Computed values

Within DFT-r2SCAN, orthorhombic ScPtGa₄ (Cmcm) is found to have a worst-axis ρ_0λ of 28.9 ×10⁻¹⁶ Ω m².
Within r²SCAN shifted to the HSE06 gap+SOC, NaPbInCl6 (P-31c) is found to have a long-wavelength index of refraction of 1.90, an ε_∞ of 3.59, a refractive index n (λ = 589 nm) of 1.96, a Δn(λ → ∞) of 0.014, a 589 nm birefringence of 0.016 and a V-number of 19.
rhombohedral GdI (R3̄m) was studied in r²SCAN+rVV10, where its real part of the relative permittivity at 633 nm equals 7.7 and its imaginary dielectric function ε_2(633 nm) equals 5.1.
Within DFT-r2SCAN, tetragonal Sc₃MgPt₄ (P4/mmm) is found to have a Sc 3d PDOS at E_F (states/eV/Sc atom) of 0.51 and a Pt 5d PDOS at E_F (states/eV/Pt atom) of 0.23.
Within r²SCAN shifted to the HSE06 gap, Pr4Si3S12 (R3c) (remark: 4f levels left out) is found to have a photon energy hν at the 1 per micron onset of direct absorption of 3.34 eV, a theoretical onset energy in excess of the band gap E_g of 0.35 eV, a photon energy hν at the 10 per micron onset of direct absorption of 3.92 eV, an absorption coefficient at 589 nm from direct transitions of 0.00 per μm and a photovoltaic efficiency limit of a 0.5 μm film from direct optical transitions of 2.1 %.
Al(Mg) in monoclinic ordered Mg₀.₅Cd₀.₅Te (Cm) (Wyck. 2a, frac. coords. 0 0 0) was studied in r²SCAN+rVV10 with HSE06 band edges, where its (+/0) CTL above the VBM equals 2.36 eV and its (+/0) CTL below the CBM equals 0.03 eV.
Within SevenNet-0 (machine-learned potential), monoclinic La₂Mo₂C₃ (C2/m) ((100) biaxial strain, ε = -1.5%) is found to have a mean atomic volume of 16.3 Å^3/atom.
orthorhombic Ba₂Pd₃Ge₅ (Ibam) was studied in DFT-r2SCAN, where its Ba 5d PDOS at E_F (states/eV/Ba atom) equals 0.42, its Pd 4d PDOS at E_F (states/eV/Pd atom) equals 0.30, its Ge 4s PDOS at E_F (states/eV/Ge atom) equals 0.068 and its Ge 4p PDOS at E_F (states/eV/Ge atom) equals 0.44.